| compound | space group | system | functional | remark | result |
|---|---|---|---|---|---|
| V2NiAl2B2 | Cmmm | -2% biaxial strain in the (001) plane | PBEsol+DMFT | - | coefficient of the T-linear term in the electronic heat capacity 11.522 mJ/(mol K²) |
| tetragonal IrNbRhTi | I-4m2 | - | r2SCAN | - | formation energy relative to the convex hull 93 meV/atom; crystal binding energy relative to isolated atoms 6.58 eV/atom; DOS at E<sub>F</sub> 0.91 per eV per atom; bare electronic specific heat coefficient γ 8.56 mJ/(mol K²); ρ 11.78 g/cm³; DFT+SOC formation energy -0.657 eV/atom |
| Nb2RhIr9 | P4/mmm | - | r2SCAN | - | formation energy relative to the convex hull 42 meV/atom; crystal binding energy relative to isolated atoms 7.29 eV/atom; DOS at E<sub>F</sub> 0.73 per eV per atom; bare electronic specific heat coefficient γ 20.6 mJ/(mol K²); ρ 19.13 g/cm³; DFT+SOC formation energy -0.423 eV/atom |
| CuAuGa | Ama2 | - | r2SCAN | - | formation energy relative to the convex hull 52 meV/atom; crystal binding energy relative to isolated atoms 3.49 eV/atom; DOS at E<sub>F</sub> 0.27 per eV per atom; bare electronic specific heat coefficient γ 1.92 mJ/(mol K²); ρ 12.36 g/cm³; DFT+SOC formation energy -0.113 eV/atom |
| triclinic MgNiO<sub>8</sub>P<sub>2</sub>Sr | P-1 | - | r2SCAN+U | - | entropy of lattice vibrations at 50 K 13 J/(mol K); entropy of lattice vibrations at 100 K 52 J/(mol K); entropy of lattice vibrations at 200 K 142 J/(mol K); entropy of lattice vibrations at 298 K 218 J/(mol K); entropy of lattice vibrations at 600 K 396 J/(mol K); entropy of lattice vibrations at 1000 K 549 J/(mol K) |
| cubic AlNb<sub>6</sub>Te | Pm-3 | - | r2SCAN | - | Cv (T = 50 K) 48.8 J/(mol K); Cv (T = 100 K) 124.8 J/(mol K); Cv (T = 200 K) 175.2 J/(mol K); Cv (T = 298 K) 188.0 J/(mol K); Cv (T = 600 K) 196.8 J/(mol K); Cv (T = 1000 K) 198.4 J/(mol K) |
| monoclinic Nb<sub>2</sub>Se | C2/m | - | r2SCAN | - | entropy of lattice vibrations at 50 K 6.6 J/(mol K); entropy of lattice vibrations at 100 K 28.5 J/(mol K); entropy of lattice vibrations at 200 K 67.8 J/(mol K); entropy of lattice vibrations at 298 K 95.1 J/(mol K); entropy of lattice vibrations at 600 K 145.8 J/(mol K); entropy of lattice vibrations at 1000 K 183.6 J/(mol K) |
| triclinic NiO<sub>3</sub>V | P-1 | - | r2SCAN+U | - | entropy of lattice vibrations at 50 K 2.5 J/(mol K); entropy of lattice vibrations at 100 K 14.0 J/(mol K); entropy of lattice vibrations at 200 K 49.0 J/(mol K); entropy of lattice vibrations at 298 K 82.0 J/(mol K); entropy of lattice vibrations at 600 K 156.0 J/(mol K); entropy of lattice vibrations at 1000 K 216.5 J/(mol K) |
| tetragonal Co<sub>2</sub>GaHf<sub>2</sub>Pt<sub>2</sub>Zn | P-4m2 | at 3 gigapascals | PBEsol+DMFT | - | coefficient of the T-linear term in the electronic heat capacity 46.400 mJ/(mol K²) |
| Cu12ZnAl3 | P4/mmm | - | r2SCAN | - | formation energy relative to the convex hull 8 meV/atom; crystal binding energy relative to isolated atoms 3.85 eV/atom; DOS at E<sub>F</sub> 0.30 per eV per atom; bare electronic specific heat coefficient γ 11.4 mJ/(mol K²); ρ 7.84 g/cm³ |
| hexagonal GaLaNiPd | P-6m2 | - | r2SCAN | - | formation energy relative to the convex hull 52 meV/atom; crystal binding energy relative to isolated atoms 4.54 eV/atom; DOS at E<sub>F</sub> 0.60 per eV per atom; bare electronic specific heat coefficient γ 5.68 mJ/(mol K²); ρ 7.95 g/cm³ |
| rhombohedral NiS<sub>2</sub>Te | R-3m | - | r2SCAN | - | formation energy relative to the convex hull 120 meV/atom; crystal binding energy relative to isolated atoms 3.41 eV/atom; DOS at E<sub>F</sub> 0.47 per eV per atom; bare electronic specific heat coefficient γ 4.44 mJ/(mol K²); ρ 5.21 g/cm³; DFT+SOC formation energy -0.201 eV/atom |
| tetragonal Cu<sub>2</sub>Ga<sub>2</sub>Sr | I4/mmm | - | r2SCAN | - | formation energy relative to the convex hull 87 meV/atom; crystal binding energy relative to isolated atoms 3.33 eV/atom; DOS at E<sub>F</sub> 0.44 per eV per atom; bare electronic specific heat coefficient γ 5.20 mJ/(mol K²); ρ 6.25 g/cm³ |
| glassy Zr<sub>15.9</sub>Hf<sub>12</sub>Y<sub>7.4</sub>O<sub>59.4</sub>N<sub>5.2</sub> | - | - | r2SCAN+rVV10 | a learned potential made the glass | vibrational entropy at 300 K 2.42 k_B per atom; ZPE 65.9 meV/atom |
| trigonal NbO<sub>6</sub>SnTi | P-31c | - | r2SCAN+U | - | Cv (T = 50 K) 18.9 J/(mol K); Cv (T = 100 K) 61.2 J/(mol K); Cv (T = 200 K) 135.0 J/(mol K); Cv (T = 298 K) 173.7 J/(mol K); Cv (T = 600 K) 209.7 J/(mol K); Cv (T = 1000 K) 218.7 J/(mol K) |
| Sr2PtAu3Al4 | P-4m2 | - | r2SCAN | - | formation energy relative to the convex hull 38 meV/atom; crystal binding energy relative to isolated atoms 4.16 eV/atom; DOS at E<sub>F</sub> 0.47 per eV per atom; bare electronic specific heat coefficient γ 11.1 mJ/(mol K²); ρ 8.51 g/cm³; DFT+SOC formation energy -0.788 eV/atom |